First-principles data

At the r²SCAN level, Sr₂NbO₃N (Cmcm, No. 63) shows an enthalpy of formation of -2.71 eV/atom.
At the r2SCAN+rVV10 level, InGaBr4 (P2/c) shows an enthalpy of formation of -0.90 eV/atom.
According to HSE06, Ba₂IrZnO₆ (Fm3̄m, No. 225) (remark: not the ground state) has an enthalpy of formation of -1.78 eV/atom.
According to LDA, Ta₄MnSi (P4/mcc, No. 124) (remark: doubtful: it includes the strain energy of another functional's geometry) has an enthalpy of formation of -0.28 eV/atom.